{"formula": "ordered MoSi0.5Ge0.5", "sg": "Pmmm, No. 47", "xc": "DFT-HSE06", "density of states N(E) averaged over approximately E_F ± 0.2 eV [states/eV per atom]": 0.543, "mean Fermi velocity ⟨v_F⟩ [10⁵ m/s]": 6.019, "VRH shear modulus G [GPa]": 60.29, "aggregate Young's modulus Y (VRH) [GPa]": 164.4, "Poisson's ratio (Hill)": 0.364, "polycrystalline longitudinal elastic wave velocity v_l [km s⁻¹]": 5.845}
{"formula": "Sc2Te3", "sg": "C2/c", "case": "at 6 GPa", "xc": "r²SCAN+rVV10", "density of states N(E) averaged over approximately E_F ± 0.2 eV [states/eV per atom]": 0.059}